Simulation summary

Task: estimate the r²SCAN shifted to the HSE06 gap result for Bi3MnS6 (P21/m).
Answer: n (λ = 589 nm, E nearly ⊥ bc) 3.48, n(589 nm) at 4° from c 3.69 and refractive index along the b axis at 589 nm 4.07

Q: What does r2SCAN give for γ-CuMoO4 (P-1)?
A: The ratio of bulk modulus to shear modulus is 2.36, the longitudinal wave velocity is 5.47 km/s, the shear wave velocity is 2.84 km/s, the average sound velocity is 3.18 km/s, the Θ_D is 406 K and the minimum lattice contribution to the thermal conductivity is 1.1 W/m-K.